Calculated properties

barium silver oxide (Ba$_{2}$AgO$_{3}$) (Cmcm, #63) | HSE | computed least direct gap 2.15 eV
lanthanum yttrium oxide (LaY$_{7}$O$_{12}$) (I2$_{1}$2$_{1}$2$_{1}$, #24) | GW (G0W0@r2SCAN) | computed least direct gap 6.00 eV | quasiparticle weight at valence top 0.77 | quasiparticle weight at conduction bottom 0.84 | computed band gap with spin-orbit coupling 5.83 eV | computed least direct gap with spin-orbit coupling 5.99 eV
RbK2AuO2 (Pnnm) | HSE | computed least direct gap 3.21 eV | computed band gap with spin-orbit coupling 3.06 eV | computed least direct gap with spin-orbit coupling 3.08 eV
potassium sodium iron oxide (K$_{3}$NaFe$_{2}$O$_{8}$) (P$\bar{3}$m1, #164) | r²SCAN | computed least direct gap 1.78 eV
AlSbTeZn (R3m, #160) | GW (G0W0@r2SCAN) | computed least direct gap 2.28 eV | quasiparticle weight at valence top 0.78 | quasiparticle weight at conduction bottom 0.80 | computed band gap with spin-orbit coupling 2.06 eV | computed least direct gap with spin-orbit coupling 2.06 eV
MnCr(PO4)2 (P21/m) | r2SCAN+U | computed least direct gap 1.50 eV
cesium rubidium manganese bromide (CsRb$_{2}$MnBr$_{5}$) (I4/mcm, #140) | HSE | computed least direct gap 5.01 eV
barium cerium nickel oxide (Ba$_{3}$CeNi$_{2}$O$_{9}$) (P6$_{3}$/mmc, #194) | HSE | computed least direct gap 3.15 eV | density 6.63 g/cm³ | energy above competing phases 25 meV/atom